| compound | space group | functional | result |
|---|---|---|---|
| LiCuIn2S4 | I-4, tetragonal | r2SCAN | volume of the conventional unit cell 350.4 Å³; number of formula units Z 2 |
| ordered Ba3Mg0.5Zn0.5O4 | R32, rhombohedral | HISS+SOC | volume of the conventional unit cell (hexagonal axes) 888.1 Å³; number of atoms in the cell 48; volume per atom 18.50 Å³ |
| V3Cr5 | P4/mmm, tetragonal | HISS+SOC | volume of the conventional unit cell (Z = 1) 93.55 Å³ |
| MgRu2Te5 | Pmn21, orthorhombic | r2SCAN+rVV10 | volume of the conventional unit cell (Z = 10) 1967 Å³ |
| La4Rh3Se | R-3m, rhombohedral | r2SCAN | volume of the conventional unit cell (hexagonal axes) 637.9 Å³; number of atoms in the cell 24; volume per atom 26.58 Å³ |
| YLuO3 | P3m1, trigonal | revTPSS | volume of the conventional unit cell (5 atoms) 64.94 Å³; volume per atom 12.99 Å³ |
| KAlTe2 | I-42d | HSE06 | volume of the conventional unit cell (Z = 4) 588.8 Å³ |
| columbite MgNb2O6 | - | revPBE | volume of the conventional unit cell 429.8 Å³; number of formula units Z 4 |